## La2Sr2O5 [Cmce]
r2SCAN, harmonic results
top of the phonon spectrum by r2SCAN: 553 cm⁻¹
lowest phonon among the waves that double the cell (negative if imaginary) by r2SCAN: 44 cm⁻¹
ratio of the lowest phonon gap's upper edge to its lower (1 if there is no gap) by r2SCAN: 1
harmonic heat capacity per volume at 298 K by r2SCAN: 2.289 MJ/(m³·K)